DFT results

1. HfMg2Sc (P4mm, No. 99): DFT (r2SCAN) EFG tensor eigenvalue Vzz for Sc 0.54 ×10²¹ V/m², ηQ(Sc) 0.00, Sc quadrupolar coupling magnitude 2.86 MHz, max. NQR freq. (Sc) 0.613 MHz, EFG tensor eigenvalue Vzz for Hf 12.6 ×10²¹ V/m², ηQ(Hf) 0.00
2. Tl2RbCsBr4 (P2/m, No. 10): r2SCAN+rVV10 EFG tensor eigenvalue Vzz for Cs -2.10 ×10²¹ V/m², ηQ(Cs) 0.76, Cs quadrupolar coupling magnitude 0.174 MHz, max. NQR freq. (Cs) 0.035 MHz, EFG tensor eigenvalue Vzz for Rb -1.22 ×10²¹ V/m², ηQ(Rb) 0.51
3. Fr2AgGaF6 (Fm-3m): DFT (r2SCAN) EFG tensor eigenvalue Vzz for Fr 0.00 ×10²¹ V/m², EFG tensor eigenvalue Vzz for Ag 0.00 ×10²¹ V/m², EFG tensor eigenvalue Vzz for Ga 0.00 ×10²¹ V/m², EFG tensor eigenvalue Vzz for F 10.9 ×10²¹ V/m², ηQ(F) 0.00
4. ULa2O6 (Immm, No. 71): DFT (r2SCAN) EFG tensor eigenvalue Vzz for La -3.34 ×10²¹ V/m², ηQ(La) 0.79, La quadrupolar coupling magnitude 16.6 MHz, max. NQR freq. (La) 3.32 MHz, EFG tensor eigenvalue Vzz for U -17.0 ×10²¹ V/m², ηQ(U) 0.72